DFT results

Formula; Space group; Method; Valence-band hole effective mass within the ab plane [m_e]; c-axis hole effective mass [m_e]
Tl4Dy3TmS8; R-3m, #166; r2SCAN+rVV10; 0.61; 0.20